Tl2Pb2Se3 (C2/m), (110) slab, 12.4 Å thick film / HSE / E_surf 0.21 J m-2
AsTeCl (P3c1), (0001) slab / r²SCAN+rVV10 / E_surf 0.22 J m-2
Ru3RhSb9Te3 (R3), (02-21) slab / r²SCAN (remark: may be polar) / E_surf 0.86 J m-2
Ga7AlP8 (F-43m), (311) slab / r²SCAN / E_surf 1.16 J m-2
LiSn2N3 (Cmc21), (101) slab / r²SCAN (remark: may be polar) / E_surf 1.74 J m-2
La3InSe6 (Cmc21), (131) slab / r²SCAN+rVV10 / E_surf 0.67 J m-2
Sr3Pd3Zn (Cmcm), (001) slab, top layer half a plane of Zn, then Pd / r²SCAN / E_surf 0.74 J m-2
Ba(BF4)3 (P63/m), (11-20) slab, top layer F, then 2 F, half a plane of B, F, 2 F, BF2 and BF / r²SCAN (remark: The work function lies outside the usual range, so it may be wrong) / E_surf 0.08 J m-2
Lu4Ge3 (I-43d), (111) surface / r²SCAN / E_surf 1.53 J m-2
Hf6Zn6N (Fd-3m), (100) slab / r²SCAN / E_surf 1.92 J m-2
Zr2Ga3 (Fdd2), (011) surface / r²SCAN / E_surf 1.84 J m-2
α-BiTaO4, (010) slab / r²SCAN / E_surf 0.73 J m-2
PtGeSb (P21/c), (001) surface, 11.7 Å film / HSE (remark: doubtful: it includes the strain energy of another functional's geometry) / E_surf 0.97 J m-2
Be2PH (I-42d), (102) surface / r²SCAN (remark: perhaps lowered by a distortion) / E_surf 0.16 J m-2
Ni(N2H5)2(SO4)2 (P-1), (110) surface / r²SCAN+rVV10 / E_surf 0.50 J m-2
Ca4GeN4 (P-1), (001) surface, ending in Ca over CaN / r²SCAN / E_surf 1.38 J m-2
ScAu (Pm-3m), (111) slab, top layer half a plane of Au, then Sc / r²SCAN / E_surf 1.33 J m-2
TaRu2Ge (I4/mmm), (100) slab, 4.1 Å thick film / HSE (remark: doubtful: it includes the strain energy of another functional's geometry) / E_surf 2.49 J m-2
NiCoCr4S8 (F-43m), (110) slab, top layer half a plane of S, then half a plane of Cr, half a plane of S and NiCoCr2S4 / r²SCAN / E_surf 1.11 J m-2
Nd2Ni2Al (Immm), (011) slab, top layer Nd, then Ni / r²SCAN / E_surf 1.09 J m-2
Mg7ZnSb8F40 (P1), (010) slab / r²SCAN / E_surf 0.32 J m-2
Ca3Cu4 (Cmcm), (041) surface / r²SCAN / E_surf 0.76 J m-2
Sb4Te3 (R-3m), (10-14) slab / r²SCAN+D4 / E_surf 0.42 J m-2
Ti2Ni-type Mg2Pd, (100) slab / r²SCAN / E_surf 1.14 J m-2